First-principles data

Within r2SCAN+rVV10, SbAsSe3 (space group C2) is found to have a compression modulus of 19 GPa. Within r2SCAN+U, Sr2BiFeO5 (space group Cmc21) is found to have a shortest Fe–O distance of 1.84 Å, a shortest Bi–O distance of 2.08 Å and a shortest Sr–O distance of 2.50 Å. Ca$_2$HgSe$_3$ (space group P$\bar{3}$m1, no. 164) was studied in r2SCAN+rVV10, where its calculated E$_g$ equals 1.53 eV. Within r2SCAN+SOC, the (100) facet of LaRuSn$_3$ (space group I4mm, no. 107) (4.7 Å thin film) is found to have a work function Φ of 3.97 eV.